Simulation summary

According to DFT (r2SCAN), HfRuIrAl (F-43m) has an average on-site force constant of Hf of 275 N/m, an average on-site force constant of Ru of 230 N/m, an average on-site force constant of Ir of 238 N/m and an average on-site force constant of Al of 133 N/m.
According to DFT (r2SCAN), CuMg(SO4)2 (P2_1/c) has an average on-site force constant of Cu of 201 N/m, an average on-site force constant of Mg of 158 N/m, an average on-site force constant of S of 1245 N/m and an average on-site force constant of O of 382 N/m.
At the r²SCAN+U+rVV10 level, Mn3In2F8 (C2/m) shows an average on-site force constant of Mn of 172 N/m, an average on-site force constant of In of 51 N/m and an average on-site force constant of F of 78 N/m.
At the DFT (r2SCAN) level, TiSn(PO4)2 (P2_1/m) shows an average on-site force constant of Ti of 382 N/m, an average on-site force constant of Sn of 144 N/m, an average on-site force constant of P of 963 N/m and an average on-site force constant of O of 336 N/m.
According to DFT (r2SCAN), Sc3MgC (Pm-3m) has an average on-site force constant of Sc of 113 N/m, an average on-site force constant of Mg of 66 N/m and an average on-site force constant of C of 127 N/m.
According to r²SCAN+rVV10, Cu2HgGeTe3S (Cm) has an average on-site force constant of Cu of 68 N/m, an average on-site force constant of Hg of 63 N/m, an average on-site force constant of Ge of 163 N/m, an average on-site force constant of Te of 124 N/m and an average on-site force constant of S of 130 N/m.
According to DFT (r2SCAN), ZnAlON (Pca2_1) has an average on-site force constant of Zn of 170 N/m, an average on-site force constant of Al of 366 N/m, an average on-site force constant of O of 218 N/m and an average on-site force constant of N of 343 N/m.
At the DFT (r2SCAN) level, Y5Pt2O12 (C2/m) shows an average on-site force constant of Y of 202 N/m, an average on-site force constant of Pt of 759 N/m and an average on-site force constant of O of 193 N/m.
At the r²SCAN+rVV10 level, Hg3AsS4Cl (P6_3mc) shows an average on-site force constant of Hg of 79 N/m, an average on-site force constant of As of 182 N/m, an average on-site force constant of S of 131 N/m and an average on-site force constant of Cl of 31 N/m.
At the DFT (r2SCAN) level, double perovskite Ca2MgTeO6 shows an average on-site force constant of Ca of 128 N/m, an average on-site force constant of Mg of 159 N/m, an average on-site force constant of Te of 797 N/m and an average on-site force constant of O of 218 N/m.